La6Pt2AsSe3 [C2/m, monoclinic]; r2SCAN+rVV10; electric field gradient Vzz at As 1.85 ×10²¹ V/m²; ηQ(As) 0.62; size of the As NMR quadrupolar coupling CQ 13.9 MHz; highest As NQR frequency 7.38 MHz
(H3O)LiSO4 [Pna21, orthorhombic]; r²SCAN; modulus of rigidity (G) 15.9 GPa; elastic modulus 41.4 GPa; ν 0.30; mass per unit volume 2.05 g/cm^3; bulk modulus 33.6 GPa; elastic anisotropy index Aᵁ 0.28
RhPtAl2 [Pmmm]; PBEsol; density of states N(E) averaged over approximately EF ± 0.2 eV 0.296 states/eV per atom; average Fermi velocity 7.074 10⁵ m/s; VRH shear modulus G 74.77 GPa; VRH Young's modulus 200.3 GPa; unscreened plasma energy averaged over polarisation directions 6.464 eV; orientationally averaged ρλ figure of merit 11.36 10⁻¹⁶ Ω m²
ScZr2Fe, thin film exposing the (001) face, ~8 Å thick, indexed on the ordered crystal's axes, outermost Fe replaced by Ru; HSE06; calculated band-gap energy 0.0 eV
NiPdS4 [C2/c, monoclinic], T = 300 K; r2SCAN+rVV10; size of cubic forces relative to harmonic forces in per cent for classical thermal motion 17; four-phonon share of heat-carrying phonon scattering in per cent 10; percentage of lattice thermal conductivity from wave-like tunnelling 4
SrPa(BO3)2 [R-3]; r²SCAN; magnetic moment at the Pa site 0.81 μ_B
cotunnite-type CaH2, single point on the r2SCAN geometry; RPA; E_coh 2.71 eV atom⁻¹; vs measured: cohesive energy 2.75 eV per atom
Sr2Pd3InAs4 [P-4m2, tetragonal]; r²SCAN; avg. Im ε_inter for λ from 800 to 2500 nm 24
Rh2NiGa [Fm-3m, cubic]; r²SCAN; avg. Bader vol. (Rh) 15.5 Å3; avg. Bader vol. (Ni) 10.3 Å3; avg. Bader vol. (Ga) 10.6 Å3
YPtGe2 [Cmcm, orthorhombic]; r²SCAN; avg. Im ε_inter for λ from 800 to 2500 nm 36
amorphous BaTeOx (Ba:Te = 23:77); r²SCAN (remark: a learned potential made the glass); dielectric constant κ (static) 18.9
BiNbSe2 [R-3m, rhombohedral]; r²SCAN; distance between the nearest niobium and selenium atoms 2.61 Å; distance between the nearest bismuth and selenium atoms 3.00 Å
tetragonal Sr8Fe8O23; r2SCAN+U; real relative permittivity (n² − k²) at 633 nm 4.3; imaginary permittivity ε″ at 633 nm 4.9
LiP5 [Pna21, orthorhombic]; r²SCAN; compression modulus 40 GPa
Ba2ZnO3(010) slab [C2/c, monoclinic], outermost layer 2 Ba, subsurface 2 O; r²SCAN; filled surface-state level above Ev 0.41 eV; mean in-plane tensile surface stress 1.6 N/m
Ag3InAl2Se6 [I-4, tetragonal]; r2SCAN + SOC (remark: The undoped crystal's own electrons and holes change the coefficient by 10 μV/K or more up to 10¹⁸ per cm³ at 900 K, and the second set's often at heavier doping and lower temperature too. Those values hang on the gap, and on giving electrons and holes the same relaxation time. r2SCAN usually makes a gap too narrow. HSE06 gives these bands a gap of 1.75 eV); intrinsic Seebeck coefficient at 900 K -604 uV/K
UTi3S8 [C2/m, monoclinic]; r2SCAN+rVV10; distance between the nearest titanium and sulfur atoms 2.43 Å; distance between the nearest uranium and sulfur atoms 2.60 Å
Cs2NaCmBr6 [Fm-3m, cubic]; r2SCAN+rVV10; occupied Br 4p band centre relative to the VBM -1.22 eV
SrTe3O8 [P42/m, tetragonal], S_{O}, 8k site at (0.19, 0.59, 0.19), growth conditions most favorable to the defect; r2SCAN with HSE06 band edges (remark: further charges may be stable); formation energy with the Fermi level at midgap 4.94 eV
LaAgOSe [P4/nmm, tetragonal], ε_[001] = +2%, uniaxial; HSE06; mean atomic volume 20 A^3/atom
MgSiP2 [Pna21, orthorhombic], Si_{P}, Wyckoff 4a (0.1, 0.15, 0.4), at the chemical potential limit that most favors the defect; r2SCAN with HSE06 band edges; E_form at the VBM (q = +1) 1.33 eV; E_form at the VBM (q = 0) 1.81 eV; E_form at the VBM (q = -1) 2.99 eV
Tl2Te3O7 [P-1, triclinic]; HSE06; calculated minimum direct band gap 3.94 eV; calculated band gap with SOC 3.75 eV; mass per unit volume 6.36 g/cm^3; energy relative to competing phases 2 meV per atom
Ni5Rh2 [C2/c, monoclinic]; r²SCAN; net magnetization 0.87 T; degree of spin polarisation at the Fermi energy -78 %
cubic CsSnCl3 [Pm-3m, cubic]; HSE06 + SOC; 600 K conductivity-to-relaxation-time ratio (undoped) 0.00062 ×10¹⁸ per Ω m s; 900 K conductivity-to-relaxation-time ratio (undoped) 0.016 ×10¹⁸ per Ω m s
Ce2IrPtSi2 [Imm2, orthorhombic], periodic 1/1 multilayer; PET-OMat-S (machine-learned potential); compression modulus 120 GPa
Cs2TlTiCl6 [P-1, triclinic]; r2SCAN+U+rVV10; magnetic moment per atom 0.1 μ_B/atom
Tl2LaP2S7 [C2/m, monoclinic]; r2SCAN+rVV10; number of electrons in occupied 3p states per P atom 2.9; number of electrons in occupied 3p states per S atom 4.6; occupied S 3p band centre relative to the VBM -2.23 eV
MgPd3Au12 [P4/mmm, tetragonal]; r²SCAN; worst-axis resistivity scaling figure of merit ρ0 × λ 12.2 ×10⁻¹⁶ Ω m²
MnNiPdGa [F-43m, cubic]; r²SCAN; distance between the nearest manganese and nickel atoms 2.59 Å; distance between the nearest manganese and palladium atoms 2.59 Å; distance between the nearest nickel and gallium atoms 2.59 Å
V2Pd [P4/nmm, tetragonal], P = 2 GPa; r2SCAN-L; density of states N(E) averaged over approximately EF ± 0.2 eV 0.899 states/eV per atom
CdGa2O4 [Ama2, orthorhombic], N_{O} (site 1 of 3), substitution level 1/24; r²SCAN; cell spin magnetic moment 1 μ_B; largest atomic spin magnetic moment 0.617 μ_B
La2YScO6 [P21/c], electrons; r2SCAN + SOC; thermopower at 900 K for a doping level of 1e+18 cm⁻³ -744 uV/K; thermopower at 900 K for a doping level of 1e+19 cm⁻³ -546 uV/K; thermopower at 900 K for a doping level of 1e+20 cm⁻³ -349 uV/K; thermopower at 900 K for a doping level of 1e+21 cm⁻³ -165 uV/K